First-principles data

hexagonal Ir-Ru compound IrRu₅ (P-6m2) by r²SCAN => V/N 13.6 Å³ per atom
AlPS4 (I222) by r2SCAN+rVV10 => mass density 2.11 g/cc, formation energy with respect to competing phases 10 meV per atom, E_coh 3.94 eV atom⁻¹